Simulation summary

| Compound | Space group | Case | Method | Remark | Result |
|---|---|---|---|---|---|
| Fe2CoAl | F-43m | double counting: fixed, bands: r2scan, kelvin: 600 | r2SCAN+DMFT at 600 K with a fixed double counting | - | minimum of the magnetic-ion character at the VBM and at the CBM (DMFT, 0 if gapless or if the gap is set by a wide band) 0.00 %; average long-lived magnetic moment of the Fe atoms from DMFT 1.57 μB |
| MnGaAl2 | I4/mmm | - | PBEsol+DMFT at 600 K with a fixed double counting | - | minimum of the magnetic-ion character at the VBM and at the CBM (DMFT, 0 if gapless or if the gap is set by a wide band) 0.00 % |
| Mo3Mn3C | Fd-3m | - | r2SCAN+DMFT at 600 K with a fixed double counting | - | minimum of the magnetic-ion character at the VBM and at the CBM (DMFT, 0 if gapless or if the gap is set by a wide band) 0.00 % |
| Fe4Ni | Fmmm | - | r2SCAN+DMFT at 600 K with a fixed double counting | - | minimum of the magnetic-ion character at the VBM and at the CBM (DMFT, 0 if gapless or if the gap is set by a wide band) 0.00 %; average long-lived magnetic moment of the Fe atoms from DMFT 1.88 μB |
| CrRu2 | Cmcm | double counting: fixed, bands: pbesol, kelvin: 600 | PBEsol+DMFT at 600 K with a fixed double counting | - | minimum of the magnetic-ion character at the VBM and at the CBM (DMFT, 0 if gapless or if the gap is set by a wide band) 0.00 % |
| CoNi3 | P6_3/mmc | double counting: fixed, bands: r2scan, kelvin: 600 | r2SCAN+DMFT at 600 K with a fixed double counting | - | minimum of the magnetic-ion character at the VBM and at the CBM (DMFT, 0 if gapless or if the gap is set by a wide band) 0.00 % |
| Sr3Lu2Fe2Nb2As2N6S | I4/mmm | double counting: fixed, bands: r2scan, kelvin: 600 | r2SCAN+DMFT at 600 K with a fixed double counting | - | minimum of the magnetic-ion character at the VBM and at the CBM (DMFT, 0 if gapless or if the gap is set by a wide band) 0.00 % |
| YVGe | I4/mmm | double counting: fixed, bands: r2scan, kelvin: 600 | r2SCAN+DMFT at 600 K with a fixed double counting | - | minimum of the magnetic-ion character at the VBM and at the CBM (DMFT, 0 if gapless or if the gap is set by a wide band) 0.00 % |
| CaMnGe2O6 | C2/c | - | PBEsol+DMFT at 600 K | - | minimum of the magnetic-ion character at the VBM and at the CBM (DMFT, 0 if gapless or if the gap is set by a wide band) 0.00 %; average long-lived magnetic moment of the Mn atoms from DMFT 4.84 μB |
| Sc3CoAs2 | Pnma | - | PBEsol+DMFT at 600 K with a fixed double counting | - | minimum of the magnetic-ion character at the VBM and at the CBM (DMFT, 0 if gapless or if the gap is set by a wide band) 0.00 % |
| Ba2Ni3N2 | Aea2 | - | PBEsol+DMFT at 600 K with a fixed double counting | - | minimum of the magnetic-ion character at the VBM and at the CBM (DMFT, 0 if gapless or if the gap is set by a wide band) 0.00 % |
| NiPdAu3 | Cm | double counting: fixed, bands: r2scan, kelvin: 600 | r2SCAN+DMFT at 600 K with a fixed double counting | - | minimum of the magnetic-ion character at the VBM and at the CBM (DMFT, 0 if gapless or if the gap is set by a wide band) 0.00 % |
| CaFeSn3 | Pm-3n | double counting: fixed, bands: pbesol, kelvin: 600 | PBEsol+DMFT at 600 K with a fixed double counting | - | minimum of the magnetic-ion character at the VBM and at the CBM (DMFT, 0 if gapless or if the gap is set by a wide band) 0.00 % |
| K4MgTi3S8 | R-3m | double counting: fixed, bands: r2scan, kelvin: 600 | r2SCAN+DMFT at 600 K with a fixed double counting | - | minimum of the magnetic-ion character at the VBM and at the CBM (DMFT, 0 if gapless or if the gap is set by a wide band) 0.00 % |
| CsSmMnSe3 | Cmcm | double counting: following, bands: r2scan, kelvin: 600 | r2SCAN+DMFT at 600 K with no U on the anions | 4f levels left out | minimum of the magnetic-ion character at the VBM and at the CBM (DMFT, 0 if gapless or if the gap is set by a wide band) 26 % |
| Y2ThFeC3 | P4/mmm | double counting: fixed, bands: r2scan, kelvin: 600 | r2SCAN+DMFT at 600 K with a fixed double counting | - | minimum of the magnetic-ion character at the VBM and at the CBM (DMFT, 0 if gapless or if the gap is set by a wide band) 0.00 % |
| Ti5Co2Pd13 | P4/m | double counting: fixed, bands: pbesol, kelvin: 600 | PBEsol+DMFT at 600 K with a fixed double counting | - | minimum of the magnetic-ion character at the VBM and at the CBM (DMFT, 0 if gapless or if the gap is set by a wide band) 0.00 % |
| VPd4Cu3 | Im-3m | double counting: fixed, bands: r2scan, kelvin: 600 | r2SCAN+DMFT at 600 K with a fixed double counting | - | minimum of the magnetic-ion character at the VBM and at the CBM (DMFT, 0 if gapless or if the gap is set by a wide band) 0.00 % |
| Mn3Fe3Ga2 | P-4m2 | double counting: fixed, bands: r2scan, kelvin: 600 | r2SCAN+DMFT at 600 K with a fixed double counting | - | minimum of the magnetic-ion character at the VBM and at the CBM (DMFT, 0 if gapless or if the gap is set by a wide band) 0.00 %; average long-lived magnetic moment of the Mn atoms from DMFT 2.63 μB |
| ZrMnSi2 | Immm | double counting: fixed, kelvin: 600 | PBEsol+DMFT at 600 K with a fixed double counting | - | minimum of the magnetic-ion character at the VBM and at the CBM (DMFT, 0 if gapless or if the gap is set by a wide band) 0.00 %; average long-lived magnetic moment of the Mn atoms from DMFT 1.10 μB |
| Mn4Co3 | R-3 | - | PBEsol+DMFT at 600 K with a fixed double counting | - | minimum of the magnetic-ion character at the VBM and at the CBM (DMFT, 0 if gapless or if the gap is set by a wide band) 0.00 %; average long-lived magnetic moment of the Mn atoms from DMFT 3.21 μB |
| Ni5(SeO3)4Br2 | P-1 | u: 9.3, double counting: following, bands: pbesol, kelvin: 600 | PBEsol+DMFT at 600 K with U = 9.3 eV | - | minimum of the magnetic-ion character at the VBM and at the CBM (DMFT, 0 if gapless or if the gap is set by a wide band) 28 % |
| Li7VAl7Si8 | F-43m | double counting: fixed, bands: pbesol, kelvin: 600 | PBEsol+DMFT at 600 K with a fixed double counting | - | minimum of the magnetic-ion character at the VBM and at the CBM (DMFT, 0 if gapless or if the gap is set by a wide band) 0.00 % |
| Cu2NiO3 | Pmmn | - | r2SCAN+DMFT at 600 K | - | minimum of the magnetic-ion character at the VBM and at the CBM (DMFT, 0 if gapless or if the gap is set by a wide band) 32 % |
| MnS2 | I-42d | double counting: fixed, bands: r2scan, kelvin: 600 | r2SCAN+DMFT at 600 K with a fixed double counting | - | minimum of the magnetic-ion character at the VBM and at the CBM (DMFT, 0 if gapless or if the gap is set by a wide band) 0.00 % |
| Mn3RuN | P-4m2 | double counting: fixed, bands: r2scan, kelvin: 600 | r2SCAN+DMFT at 600 K with a fixed double counting | - | minimum of the magnetic-ion character at the VBM and at the CBM (DMFT, 0 if gapless or if the gap is set by a wide band) 0.00 % |
| tetragonal Mn2B | I4/mcm | double counting: fixed, bands: pbesol, kelvin: 600 | PBEsol+DMFT at 600 K with a fixed double counting | - | minimum of the magnetic-ion character at the VBM and at the CBM (DMFT, 0 if gapless or if the gap is set by a wide band) 0.00 % |
| Cr2CN | P6_3/mmc | double counting: fixed, bands: r2scan, kelvin: 600 | r2SCAN+DMFT at 600 K with a fixed double counting | - | minimum of the magnetic-ion character at the VBM and at the CBM (DMFT, 0 if gapless or if the gap is set by a wide band) 0.00 % |
| hexagonal MnPtGa | P63/mmc | - | r2SCAN+DMFT at 600 K with a fixed double counting | - | minimum of the magnetic-ion character at the VBM and at the CBM (DMFT, 0 if gapless or if the gap is set by a wide band) 0.00 %; average long-lived magnetic moment of the Mn atoms from DMFT 3.64 μB |
| Zr6MnBi2 | P-62m | double counting: following, kelvin: 600 | r2SCAN+DMFT at 600 K | - | minimum of the magnetic-ion character at the VBM and at the CBM (DMFT, 0 if gapless or if the gap is set by a wide band) 0.00 % |